formula  symmetry  system  method  remark  result
AlGa2P2As  I-4m2  biaxial ε∥ = -0.75%, (001) plane  DFT-r2SCAN  -  unit-cell edge length a 3.883 Å; cell parameter along the c axis 16.67 Å; crystallographic density Dx 4.008 g/cc; average nearest-neighbor distance ⟨dNN⟩ 2.378 Å; minimum first-shell distance around Ga 2.370 Å; distance from Ga to its farthest first-shell neighbor 2.425 Å
WNiSe2Cl2  P3m1  -  r²SCAN+rVV10  the magnetic order is undecided  total magnetic moment per atom 0.33 Bohr magnetons per atom
Fr2AgScF6  Fm-3m  -  DFT-r2SCAN  -  electron DOS mass mde 0.52 m0; 300 K effective density of conduction-band states NC 9.5e+18 cm⁻³; energy distance from the lowest conduction band to the next 1.41 eV; hole eff. mass 4.7 m0; DOS effective mass m*_DOS (holes) 22 m0; effective density of states in the valence band at room temperature 2.7e+21 cm⁻³
Fe (110) on BaO-terminated BaSnO3 (001)  -  -  r²SCAN+rVV10 with HSE06 band edges  -  n-type Schottky barrier height -0.75 eV